First-principles data

Q: What does PET-MAD-S 1.6 (machine-learned potential) give for Nb3W7 (space group C2/m)?
A: The cell volume is 331.0 Å³, the number of formula units Z is 2 and the volume per atom is 16.55 Å³.

Q: What does MS0 give for Al2C3Ta (space group P-3m1)?
A: The volume of the conventional unit cell (Z = 1) is 61.19 Å³ and the volume per atom is 10.20 Å³.

Task: estimate the r²SCAN+D4 result for HfSeCl2 (space group Immm).
Answer: cell volume 212.2 Å³, number of formula units Z 2 and volume per atom 26.53 Å³

Task: estimate the r2SCAN result for Ca2ClPS2Zn2 (space group Imm2).
Answer: unit-cell volume (Z = 2) 345.7 Å³

Task: estimate the r²SCAN+rVV10 result for Mg(BF4)2 (space group P-3m1).
Answer: unit cell volume 122.8 Å³ and number of atoms in the cell 11

Task: estimate the r2SCAN result for SiTe (space group Pnma).
Answer: cell volume (8 atoms) 227.6 Å³

Q: What does r2SCAN give for FeS4Sb2 (space group Pnma) (remark: doubtful)?
A: The volume of the conventional unit cell (28 atoms) is 572.0 Å³.

Task: estimate the r²SCAN+rVV10 result for As2HgSn (space group I-42d).
Answer: unit cell volume (Z = 4) 449.4 Å³

Task: estimate the r2SCAN result for AgPd2Zn (space group P4/mmm).
Answer: volume of the conventional unit cell (4 atoms) 59.95 Å³

Q: What does r²SCAN+U give for NiO4Sc2 (space group P-1)?
A: The volume of the conventional unit cell (Z = 9) is 695.5 Å³.

Q: What does PBEsol give for MnP-type RhSi?
A: The cell volume is 108.0 Å³ and the number of formula units Z is 4.

Q: What does PBEsol give for Al3As3InP (space group Pm)?
A: The volume of the unit cell (8 atoms) is 187.0 Å³.

Q: What does r2SCAN give for pentlandite Co9S8?
A: The volume of the conventional unit cell (68 atoms) is 917.2 Å³ and the volume per atom is 13.49 Å³.

Q: What does r2SCAN give for IrNiPtTa (space group I-4m2)?
A: The unit-cell volume (8 atoms) is 114.6 Å³.

Task: estimate the r2SCAN result for AlGaLa (space group C2/m).
Answer: volume of the unit cell 280.4 Å³ and number of atoms in the cell 12

Task: estimate the r2SCAN result for Ba3HfIr2O9 (space group P63/mmc).
Answer: volume of the conventional unit cell 415.8 Å³ and number of atoms in the cell 30

Q: What does r2SCAN give for C2RhZr4 (space group Cmcm)?
A: The unit-cell volume is 454.2 Å³, the number of formula units Z is 4 and the volume per atom is 16.22 Å³.

Q: What does PBEsol give for KLaTe2 (space group R3m)?
A: The unit cell volume (hexagonal axes, 12 atoms) is 457.3 Å³.

Q: What does Stillinger-Weber (force field) give for Cd2Hg2SeTe3 (space group Pm)?
A: The cell volume is 258.7 Å³ and the number of atoms in the cell is 8.

Q: What does MEAM (force field) give for MnCo2 (space group P-3m1)?
A: The unit cell volume is 34.05 Å³, the number of formula units Z is 1 and the volume per atom is 11.35 Å³.

Task: estimate the WC result for fcc La.
Answer: cell volume V (4 atoms) 137.2 Å³

Q: What does r2SCAN give for CsCl-type RuZr?
A: The unit-cell volume (Z = 1) is 34.64 Å³.

Q: What does PBEsol give for B6Sr (space group Pm-3m)?
A: The conventional cell volume is 72.82 Å³ and the number of atoms in the cell is 7.

Task: estimate the r2SCAN result for MgNi5Sb (space group P4/mmm).
Answer: unit cell volume (7 atoms) 93.31 Å³

Task: estimate the rev-vdW-DF2 result for C3HfSi3Sn (space group P3m1).
Answer: cell volume V (8 atoms) 110.7 Å³

Task: estimate the PBEsol result for CPbSi8 (space group Cm) (remark: doubtful: the cell's symmetry or starting geometry may have kept it from a lower structure).
Answer: unit cell volume (Z = 2) 389.2 Å³

Q: What does HSE06 give for InNbO4 (space group F-43m)?
A: The cell volume is 698.7 Å³ and the number of formula units Z is 4.

Task: estimate the HSE06 result for AlCu2Eu (space group C2/m).
Answer: cell volume V 168.6 Å³, number of formula units Z 2 and volume per atom 21.07 Å³

Q: What does HSE06 give for MgCdSe2 (space group Cm)?
A: The volume of the conventional unit cell is 442.2 Å³, the number of atoms in the cell is 16 and the volume per atom is 27.63 Å³.

Task: estimate the PBEsol result for NiAl2O4 (space group P4122).
Answer: unit cell volume 258.7 Å³, number of atoms in the cell 28 and volume per atom 9.240 Å³

Q: What does PET-OMAD-S (machine-learned potential) give for BLaNRh (space group P4/nmm)?
A: The cell volume is 110.5 Å³, the number of formula units Z is 2 and the volume per atom is 13.82 Å³.

Task: estimate the PET-MAD-S 1.6 (machine-learned potential) result for Mg2CdSc6In3 (space group C2/m).
Answer: cell volume V (Z = 2) 536.3 Å³ and volume per atom 22.34 Å³